Simulation summary

Formula & Space group & Theory & Remark & Result \\
\hline
C$_{10}$H$_{14}$Br$_{2}$Ru & P$\bar{1}$, no. 2 & r2SCAN+rVV10 & - & energy above hull 58 meV/atom; cohesive energy 4.57 eV/atom; density 2.38 g/cm³ \\
Pt3 Si1 Y1 & P4mm, no. 99 & DFT (r2SCAN) & - & nearest neighbours (Pt–Si) 2.26 Å; nearest neighbours (Y–Pt) 2.96 Å \\
As4 Fe1 Si4 & P1, no. 1 & hybrid DFT (HSE06) & - & theoretical least direct gap 1.87 eV; theoretical band gap with spin-orbit coupling 1.72 eV \\
Ba1 Sr5 Te6 & C2/m, no. 12 & r2SCAN+rVV10 & without LO-TO splitting & top optical phonon 145 cm-1 \\